DFT results

Formula & Symmetry & Case & Theory & Remark & Result \\
\hline
arsenopyrite-type RuSbTe & - & hole transport & HSE06+SOC & - & maximum S²σ/τ at room temperature for abs(S) ≥ 100 μV/K 6.6 ×10¹⁰ W/(m K² s) \\
CaAlTaO5 & C2/c & electrons & HSE06+SOC & - & peak thermoelectric power factor per relaxation time at room temperature 15 ×10¹⁰ W/(m K² s); peak thermoelectric power factor per relaxation time at 600 K 38 ×10¹⁰ W/(m K² s); peak thermoelectric power factor per relaxation time at 900 K 58 ×10¹⁰ W/(m K² s) \\
chalcopyrite CdGeAs2 & I-42d & holes & HSE06+SOC & - & peak thermoelectric power factor per relaxation time at room temperature 6.4 ×10¹⁰ W/(m K² s); peak thermoelectric power factor per relaxation time at 600 K 23 ×10¹⁰ W/(m K² s); peak thermoelectric power factor per relaxation time at 900 K 45 ×10¹⁰ W/(m K² s) \\
orthorhombic Ca$_{2}$PtO$_{4}$ & #65 & hole transport & r2SCAN+SOC & - & peak thermoelectric power factor per relaxation time at room temperature 11 ×10¹⁰ W/(m K² s); peak thermoelectric power factor per relaxation time at 600 K 25 ×10¹⁰ W/(m K² s); peak thermoelectric power factor per relaxation time at 900 K 33 ×10¹⁰ W/(m K² s) \\
tetragonal zinc germanium nitride & #122 & n-type carriers & HSE06+SOC & - & peak thermoelectric power factor per relaxation time at room temperature 1.9 ×10¹⁰ W/(m K² s); peak thermoelectric power factor per relaxation time at 600 K 5.2 ×10¹⁰ W/(m K² s); peak thermoelectric power factor per relaxation time at 900 K 9.3 ×10¹⁰ W/(m K² s) \\
InGa2AlS6 & C2/c & holes & r2SCAN+SOC & - & peak thermoelectric power factor per relaxation time at room temperature 23 ×10¹⁰ W/(m K² s); peak thermoelectric power factor per relaxation time at 600 K 30 ×10¹⁰ W/(m K² s); peak thermoelectric power factor per relaxation time at 900 K 32 ×10¹⁰ W/(m K² s) \\
Cu2CdGeTeS3 & Cm & holes & r2SCAN+SOC & The undoped crystal's own electrons and holes change the coefficient by 10 μV/K or more up to 10¹⁸ per cm³ at 600 K and up to 10¹⁹ at 900 K, and the second set's often at heavier doping and lower temperature too. Those values, of which some even have their sign reversed, hang on the gap, and on giving electrons and holes the same relaxation time. r2SCAN usually makes a gap too narrow. HSE06 gives these bands a gap of 1.17 eV & peak thermoelectric power factor per relaxation time at room temperature 16 ×10¹⁰ W/(m K² s); peak thermoelectric power factor per relaxation time at 600 K 43 ×10¹⁰ W/(m K² s); peak thermoelectric power factor per relaxation time at 900 K 65 ×10¹⁰ W/(m K² s) \\
monoclinic Al(OH)$_{2}$Br·2H$_{2}$O & #15 & n-type carriers & HSE06+SOC & - & peak thermoelectric power factor per relaxation time at room temperature 2.7 ×10¹⁰ W/(m K² s); peak thermoelectric power factor per relaxation time at 600 K 7.6 ×10¹⁰ W/(m K² s); peak thermoelectric power factor per relaxation time at 900 K 14 ×10¹⁰ W/(m K² s) \\
BaZrO3 & Imma & electrons & r2SCAN+SOC & - & peak thermoelectric power factor per relaxation time at room temperature 13 ×10¹⁰ W/(m K² s); peak thermoelectric power factor per relaxation time at 600 K 42 ×10¹⁰ W/(m K² s); peak thermoelectric power factor per relaxation time at 900 K 80 ×10¹⁰ W/(m K² s) \\
triclinic bismuth niobate & - & hole transport & r2SCAN+SOC & - & peak thermoelectric power factor per relaxation time at room temperature 7.4 ×10¹⁰ W/(m K² s); peak thermoelectric power factor per relaxation time at 600 K 12 ×10¹⁰ W/(m K² s); peak thermoelectric power factor per relaxation time at 900 K 13 ×10¹⁰ W/(m K² s) \\
Sb2OSe2 & C2/m & holes & HSE06+SOC & - & peak thermoelectric power factor per relaxation time at room temperature 24 ×10¹⁰ W/(m K² s); peak thermoelectric power factor per relaxation time at 600 K 34 ×10¹⁰ W/(m K² s); peak thermoelectric power factor per relaxation time at 900 K 38 ×10¹⁰ W/(m K² s) \\
rhombohedral antimony selenide & - & hole transport & HSE06+SOC & - & peak thermoelectric power factor per relaxation time at room temperature 20 ×10¹⁰ W/(m K² s); peak thermoelectric power factor per relaxation time at 600 K 45 ×10¹⁰ W/(m K² s) \\
LaMoO5 & P21/c & electrons & HSE06+SOC & - & peak thermoelectric power factor per relaxation time at room temperature 7.9 ×10¹⁰ W/(m K² s); peak thermoelectric power factor per relaxation time at 600 K 11 ×10¹⁰ W/(m K² s); peak thermoelectric power factor per relaxation time at 900 K 12 ×10¹⁰ W/(m K² s) \\
monoclinic HgCd$_{5}$O$_{6}$ & #12 & hole transport & r2SCAN+SOC & The undoped crystal's own electrons and holes change the coefficient by 10 μV/K or more up to 10²¹ per cm³ at 300 K, up to 10²¹ at 600 K and up to 10²¹ at 900 K, and the second set's often at heavier doping and lower temperature too. Those values hang on the overlap, and on giving electrons and holes the same relaxation time. r2SCAN can close a real gap & peak thermoelectric power factor per relaxation time at room temperature 24 ×10¹⁰ W/(m K² s); peak thermoelectric power factor per relaxation time at 600 K 35 ×10¹⁰ W/(m K² s); peak thermoelectric power factor per relaxation time at 900 K 34 ×10¹⁰ W/(m K² s) \\
monoclinic BaAu$_{2}$GeSe$_{2}$S$_{2}$ & #5 & n-type carriers & r2SCAN+SOC & The undoped crystal's own electrons and holes change the coefficient by 10 μV/K or more up to 10¹⁸ per cm³ at 900 K, and the second set's often at heavier doping and lower temperature too. Those values hang on the gap, and on giving electrons and holes the same relaxation time. r2SCAN usually makes a gap too narrow. HSE06 gives these bands a gap of 1.38 eV & peak thermoelectric power factor per relaxation time at room temperature 5.3 ×10¹⁰ W/(m K² s); peak thermoelectric power factor per relaxation time at 600 K 14 ×10¹⁰ W/(m K² s); peak thermoelectric power factor per relaxation time at 900 K 26 ×10¹⁰ W/(m K² s) \\
orthorhombic HgZn$_{3}$Se$_{4}$ & #31 & hole transport & HSE06+SOC & - & peak thermoelectric power factor per relaxation time at room temperature 5.2 ×10¹⁰ W/(m K² s); peak thermoelectric power factor per relaxation time at 600 K 16 ×10¹⁰ W/(m K² s); peak thermoelectric power factor per relaxation time at 900 K 30 ×10¹⁰ W/(m K² s) \\